First-principles data

Ca3Ag4Ga2 (space group C2/m); r2SCAN meta-GGA; mean Bader charge (Ca) 1.40 e; mean Bader charge (Ag) -0.86 e; mean Bader charge (Ga) -0.38 e
(001) SrVHTeO6 surface (space group P21/c), H-terminated, with O (out of TeO), O, O, Te (out of TeO) and VO beneath, from the bulk band edges; r2SCAN meta-GGA; surface ionization energy 7.15 eV
La2Rh2PtSi3 (space group Amm2); r2SCAN meta-GGA; elastic constant (C44) 64.2 GPa; elastic constant (C55) 67.9 GPa; elastic constant (C66) 87.6 GPa
AgBiSnSe4 (space group Imma); HSE06 hybrid DFT; calculated band gap 0.22 eV
LiNbO3-type FeScO3; HSE06 hybrid DFT; net moment 0.00 μB/atom
Hf3S5Te (space group R3); rev-vdW-DF2; mean electron mass 0.53 m_e
Na3La2YS6 (space group C2/m); r2SCAN meta-GGA; mean electron mass 0.68 m_e
CuAlSe2 (copper aluminium diselenide) (space group P-4m2), at the lattice parameters of CuAlS2; rSCAN; calculated band gap 1.69 eV; vs measured: unstrained CuAlSe2 (I-42d): band gap 2.72 eV (298 K, direct)